Calculated properties

When PaTa$_2$B$_3$O$_{12}$ in C2/c, no. 15 is calculated with r²SCAN, the volume of the unit cell (72 atoms) is 685.4 Å³.